Within rigid-ion Morse (force field), BaO3Zr in P63/mmc is found to have a cell volume V of 466.7 Å³ and a number of atoms in the cell of 30.

Within SevenNet-0 (machine-learned potential), SnSi5C4Ge2 in P3m1 is found to have a volume of the unit cell of 172.4 Å³ and a number of formula units Z of 1.

Within r²SCAN, Cu2Zn in Immm is found to have a unit cell volume (Z = 2) of 72.54 Å³.

Within r²SCAN+rVV10, Bi3GaSe6 in P21/m is found to have a conventional cell volume (Z = 2) of 576.4 Å³.